First-principles data

At the DFT (r2SCAN) level, Zr5Si3B in #193 shows a unit cell volume of 315.7 Å³ and a number of atoms in the cell of 18.

According to PET-OMAD-S (machine-learned potential), rhombohedral antimony has a unit cell volume (hexagonal axes, 6 atoms) of 178.6 Å³.

According to PET-MAD-S 1.6 (machine-learned potential), AuNaTe in #186 (remark: doubtful) has a unit cell volume (Z = 2) of 160.9 Å³.

According to DFT (r2SCAN), AuAg2Sr in #63 has a unit cell volume (Z = 4) of 368.5 Å³ and a volume per atom of 23.03 Å³.

At the hybrid DFT (HSE06) level, W2Ta3Ni in P4/mmm shows a unit cell volume of 95.81 Å³ and a number of formula units Z of 1.

At the DFT (PBEsol) level, Bi8Ru4PdNi3 in #164 shows a unit cell volume (Z = 1) of 321.2 Å³.

At the rigid-ion Morse (force field) level, silica (SiO2) in #141 (remark: doubtful: it relaxed to a cell whose proportions differ from the given one's by over 8%) shows a unit cell volume of 107.6 Å³, a number of atoms in the cell of 12 and a volume per atom of 8.969 Å³.

According to DFT (r2SCAN), MgSrAsO4F in #15 has a unit cell volume of 415.0 Å³ and a number of atoms in the cell of 32.

According to rev-vdW-DF2, spinel Cr2ZnSe4 has a unit cell volume (56 atoms) of 1165 Å³.

At the DFT (r2SCAN) level, Al2PdSr2 in #15 shows a unit cell volume (20 atoms) of 541.2 Å³.

At the DFT (r2SCAN) level, Cu2TlI3 in #63 shows a unit cell volume (Z = 4) of 784.6 Å³ and a volume per atom of 32.69 Å³.

At the MACE-MPA-0 (machine-learned potential) level, GeO2 in C2/c shows a unit cell volume (Z = 8) of 409.2 Å³.

At the DFT (r2SCAN) level, TbErP2O8 in #119 shows a unit cell volume (24 atoms) of 284.4 Å³ and a volume per atom of 11.85 Å³.

At the DFT (PBE) level, PtIn6Ge2O9 in #225 shows a unit cell volume of 1069 Å³, a number of atoms in the cell of 72 and a volume per atom of 14.85 Å³.

According to DFT (PBE), cubic nickel oxide (remark: not the ground state) has a unit cell volume (8 atoms) of 74.78 Å³ and a volume per atom of 9.348 Å³.

According to DFT (r2SCAN), ScB4 in #127 has a unit cell volume of 187.6 Å³, a number of atoms in the cell of 20 and a volume per atom of 9.380 Å³.

According to DFT (r2SCAN), Ag5Sc4La in #123 has a unit cell volume (Z = 1) of 212.3 Å³.

According to DFT (r2SCAN), Ruddlesden–Popper Sn2Ba3O7 has a unit cell volume of 371.0 Å³, a number of formula units Z of 2 and a volume per atom of 15.46 Å³.

According to DFT (PBE), wurtzite ZnS in P63mc has a unit cell volume (Z = 2) of 80.78 Å³.

At the DFT (r2SCAN) level, BiInPt2 in #187 shows a unit cell volume (Z = 1) of 86.20 Å³ and a volume per atom of 21.55 Å³.

According to DFT (PBEsol), MgCa2Se3 in #164 has a unit cell volume of 141.5 Å³ and a number of formula units Z of 1.

According to r2SCANh, tungsten oxytribromide (WOBr3) in #5 has a unit cell volume (Z = 4) of 539.8 Å³.

According to DFT (PBE), CdZnO2 in P3m1 has a unit cell volume (4 atoms) of 57.86 Å³.

At the DFT-LDA level, Ni2Co4WMo in #65 shows a unit cell volume of 176.6 Å³ and a number of atoms in the cell of 16.